First-principles data

compound	symmetry	functional	result
cubic SiF4	I-43m, No. 217	r²SCAN+rVV10	volume of the conventional unit cell (Z = 2) 144.1 Å³
triclinic CsB2F7	P1, No. 1	DFT-PBE	volume of the conventional unit cell (10 atoms) 239.0 Å³; volume per atom 23.90 Å³
InP	-	PBE+D3(BJ)	volume of the conventional unit cell (8 atoms) 204.6 Å³; volume per atom 25.58 Å³
rhombohedral ordered Ba0.5Sr0.5Te	R-3m, No. 166	PBEsol+D3	volume of the conventional unit cell (hexagonal axes) 456.0 Å³; number of atoms in the cell 12; volume per atom 38.00 Å³
orthorhombic CuRu4	Immm, No. 71	PET-OMat-S (machine-learned potential)	volume of the conventional unit cell (10 atoms) 135.0 Å³; volume per atom 13.50 Å³
elpasolite InNaCs2Cl6	-	DFT-PBEsol	volume of the conventional unit cell (40 atoms) 1157 Å³
orthorhombic Al2GaFe3	Pmmm, No. 47	DFT-r2SCAN	volume of the conventional unit cell 75.78 Å³; number of atoms in the cell 6; volume per atom 12.63 Å³
monoclinic CrCl3	-	DFT-PBEsol	volume of the conventional unit cell (Z = 4) 375.4 Å³; volume per atom 23.46 Å³
orthorhombic ordered In0.5Ga0.5Se0.25Te0.75	Fmm2, No. 42	PET-MAD-S 1.6 (machine-learned potential)	volume of the conventional unit cell 952.5 Å³; number of atoms in the cell 32; volume per atom 29.76 Å³
tetragonal AlLiSe2	I-42d, No. 122	MACE-MPA-0 (machine-learned potential)	volume of the conventional unit cell 379.4 Å³; number of atoms in the cell 16
trigonal Ga2AlIn3N6	P31m, No. 157	GFN1-xTB (tight binding)	volume of the conventional unit cell (Z = 1) 179.1 Å³
triclinic C20H18O2	P-1, No. 2	r²SCAN+rVV10	volume of the conventional unit cell (Z = 2) 694.4 Å³